DFT (r2SCAN) predicts that Rh3PtB (#12) has a site moments (Pt) of 0.47 μB and a site moments (B) of -0.04 μB.

DFT-PBEsol gives Ca4CuZn (#123) a lowest optical phonon at the zone centre (negative if imaginary) of 49.78 cm⁻¹, a resistivity from phonons at 300 K (in the basal plane) of 21.10 μΩ cm, a resistivity from phonons at 300 K (along c) of 17.40 μΩ cm, an electron-phonon coupling constant λ of 0.282 and an electrons' mean free path at 300 K of 8.561 nm.

r2SCAN+rVV10 shifted to the HSE06 gap gives C13H11Cl2NO2S (P-1) an onset of direct absorption at 1 per μm of 4.32 eV, a theoretical onset above band gap of 0.05 eV, an onset of direct absorption at 10 per μm of 4.69 eV, a direct absorption at 589 nm of 0.00 per μm and an efficiency of an ideal solar cell 0.5 μm thick by direct absorption of 0.0 %.

DFT (r2SCAN) gives Ti4TaRh3 (#123) (remark: elastically unstable) an elastic constant (C11) of 199 GPa, an elastic constant (C12) of 232 GPa, an elastic constant (C13) of 147 GPa, an elastic constant (C33) of 255 GPa, an elastic constant (C44) of 69.0 GPa and an elastic constant (C66) of 70.3 GPa.

DFT (r2SCAN) predicts that Ca2Pt4AgGa3 (P-4m2) has an absorption of a small sphere in water (400 to 700 nm) of 23 μm²/μm³ and an absorption of a small sphere in water (700 to 1350 nm) of 4.7 μm²/μm³.

DFT-PBEsol gives BeInAlSe4 (#82) a volume of 24 Å³/atom.

r2SCAN+rVV10 gives RbHg2Cl5 (P21/m) an energy above hull of 20 meV/atom, a cohesive energy of 2.33 eV/atom, a density of 4.83 g/cm³ and a formation energy with spin-orbit coupling of -1.220 eV/atom.

r2SCAN+SOC gives Mn2Pd8S (#123) a spin magnetisation of 0.64 T.

r2SCAN+U gives Pu7AsCl12 (#148) a theoretical band gap with spin-orbit coupling of 0.00 eV.

DFT-PBEsol predicts that KAlSeS (#5) (remark: doubtful) has a hole mass (harmonic mean over directions) of 2.165 m_e.

r2SCAN+U gives MnMoF5 (#15) an electron density of states mass of 0.82 m_e, an effective density of conduction states at 300 K of 1.9e+19 per cm³, a distance to the next conduction band of its spin of 0.54 eV, a distance to the conduction bottom of the other spin of 0.05 eV, a hole mass of 4.5 m_e and a hole density of states mass of 3.7 m_e.

DFT (LDA) gives MgTi3N (Pm-3m) a formation energy of -0.9 eV/atom.

DFT (r2SCAN) predicts that NiSbSe (P213) has a highest phonon frequency of 218 cm-1, a mean phonon frequency of 154 cm-1, a Debye temperature of the mean phonon frequency of 295 K, a widest phonon gap of 0 cm-1, a zero point energy of 28.6 meV/atom and an isochoric specific heat at 298 K of 0.274 J/(g K).

DFT (r2SCAN) gives Ca2Zn4GaAl3 (#115) a states at the Fermi level of 0.34 per eV per atom.

HSE06+BSE predicts that Ba2HfZrF12 (#21) has a binding energy of the lowest direct exciton of 2.469 eV, an energy of the lowest bright exciton of 7.350 eV and a refractive index at 589 nm with excitons of 1.624.

r2SCAN+rVV10 shifted to the HSE06 gap gives C10H16Cl2N4 (C2/c) a refractive index at 589 nm (along b) of 1.65, a refractive index at 589 nm (at 10° from a) of 1.67 and a refractive index at 589 nm (nearly perpendicular to the ab plane) of 1.78.

DFT (r2SCAN) predicts that Bi2TeO6 (#68) (at the lattice parameters of Bi2SeO6) has a lowest optical phonon at the zone centre (negative if imaginary) of -58.67 cm⁻¹, a mean electronic relative permittivity of 5.503 and a long-wavelength refractive index (mean over directions) of 2.346.

r2SCAN+rVV10 gives RbVP2S7 (#5) (at T = 600 K) a frequency below which heat is carried (50%) of 54 cm-1 and a frequency below which heat is carried (90%) of 259 cm-1.

DFT (r2SCAN) gives Ca4ErO(BO3)3 (#8) a volume of 12 Å³/atom.

DFT (r2SCAN) gives Ca5Rh2Au (#140) a mean Bader basin volume (Ca) of 16.4 Å³, a mean Bader basin volume (Rh) of 37.4 Å³ and a mean Bader basin volume (Au) of 49.1 Å³.

DFT (r2SCAN) predicts that Zr5Pt (#8) has a resistivity times mean free path along worst axis of 21.5 ×10⁻¹⁶ Ω m².

DFT (r2SCAN) gives Ni2RuRh2 (#164) a quadrupole coupling size (Ru) of 17.9 MHz, a highest NQR line (Ru) of 5.36 MHz, a field gradient Vzz (Rh) of 0.68 ×10²¹ V/m² and a field gradient's asymmetry (Rh) of 0.00.

r2SCAN shifted to the HSE06 gap predicts that Na2PtCl2F4 (#12) has an onset of direct absorption at 1 per μm of 3.79 eV, a theoretical onset above band gap of 0.10 eV, an onset of direct absorption at 10 per μm of 4.11 eV, a direct absorption at 589 nm of 0.00 per μm and an efficiency of an ideal solar cell 0.5 μm thick by direct absorption of 0.3 %.

hybrid DFT (HSE06) predicts that K2PbCoCl6 (#2) has a sizes of the largest moments within atomic spheres (Co) of 2.69 μB.

DFT-PBEsol gives HgPt2O6 (Pnnm) a net magnetic moment of 0.0 μB/atom.

HSE06+BSE predicts that Na2LaO6I (#148) (-1% (11-20) biaxial strain) (remark: doubtful) has a binding energy of the lowest direct exciton of 1.664 eV and a refractive index at 589 nm with excitons of 1.907.

r2SCAN+rVV10 predicts that La2C2F (#12) has a theoretical band gap of 0.0 eV.

SOGGA11 predicts that Cu4Ni2InSn (#74) (remark: doubtful: it includes the strain energy of another functional's geometry) has a formation energy of 0.0 eV/atom.

DFT (r2SCAN) predicts that Tl2ZrO3 (#11) has a net magnetic moment of 0.0 μB/atom.

DFT (r2SCAN) predicts that Rh3Si4 (#62) has a mean Bader basin volume (Rh) of 17.7 Å³ and a mean Bader basin volume (Si) of 11.5 Å³.

r2SCAN with HSE06's shift gives amorphous Ge12Te51Se37 (remark: a learned potential made the glass; this method failed a lab check: Tauc gap, between like materials) a theoretical Tauc gap of 0.844 eV.

DFT (r2SCAN) gives RhInGe (#189) a formation energy of -0.3 eV/atom.